Simulation summary

[r²SCAN] cubic silicon diphosphide: VRH Poisson's ratio = 0.193, aggregate compressional wave velocity VP = 8.733 km s⁻¹, aggregate shear-wave velocity VS = 5.387 km s⁻¹, Debye temperature from elastic wave velocities = 708.2 K